DFT results

Al3 La3 Rh1 Sn2(10-10) surface (space group P-62m), 6.4-Å-thick slab
functional: PBEsol+DMFT
electronic heat capacity coefficient γ: 15.075 mJ/(mol K²)

Co4 Cu1 Ni3 (space group P2/m), -2% uniaxial deformation along [010]
functional: PBEsol+DMFT
electronic heat capacity coefficient γ: 136.56 mJ/(mol K²)

Co3PdNi8 (space group C2/m)
functional: PBEsol+DMFT
electronic heat capacity coefficient γ: 310.6 mJ/(mol K²)

Co2 Sn1 Zn1 (space group I4/mmm)
functional: PBEsol+DMFT
electronic heat capacity coefficient γ: 14.936 mJ/(mol K²)

Co3 Mn2 Pd1 (space group Amm2)
functional: PBEsol+DMFT
electronic heat capacity coefficient γ: 53.082 mJ/(mol K²)

Al1 Co2 Cu2 Ni1 (space group Imm2)
functional: PBEsol+DMFT
electronic heat capacity coefficient γ: 54.954 mJ/(mol K²)

Co1 P2 Ru1(001) surface (space group P2_1/m), 11.5-Å-thick slab
functional: PBEsol+DMFT
electronic heat capacity coefficient γ: 5.432 mJ/(mol K²)

Ag2 Al1 Cu3, film with its surfaces parallel to the (001) planes, thickness: approx. 13 Å, indexing: ordered cell, substitution: Ni for outermost Ag
functional: PBEsol+DMFT
electronic heat capacity coefficient γ: 10.470 mJ/(mol K²)